DFT results

According to r2SCAN+rVV10, tetragonal Br6SeSr4 (P42/nmc, no. 137) has an energy of formation of -2.37 eV per atom.
At the r²SCAN level, tetragonal magnesium bismuth iodide Mg2BiI (I-42d, no. 122) shows an energy of formation of -0.53 eV per atom.
At the r2SCAN+rVV10 level, monoclinic C6H16GaNO (P21, no. 4) shows an energy of formation of -0.26 eV per atom.
At the HSE06 level, monoclinic K2Rh2S3Se (Cm, no. 8) shows an energy of formation of -0.95 eV per atom.
According to SevenNet-0+D3(BJ) (machine-learned potential), NpI3 (P63/m) has an energy of formation of -0.96 eV per atom. As measured, NpI3 (orthorhombic, Cmcm) has a formation enthalpy of -499 kJ/mol, or -1.29 eV/atom (298 K).
At the r2SCAN+rVV10 level, trigonal GeSTl (P-3m1, no. 164) shows an energy of formation of -0.28 eV per atom.
According to r²SCAN, trigonal rubidium sodium rhodium hydride RbNa2RhH6 (P-3m1, no. 164) has an energy of formation of -0.37 eV per atom.
According to r²SCAN, LaCu2GeP (P4/nmm) has an energy of formation of -0.75 eV per atom.